Ta2PdS6 in C2/m was studied in vdW-DF3-opt1, where its density of states within about 0.4 eV of the Fermi energy equals 0.150 states/eV per atom.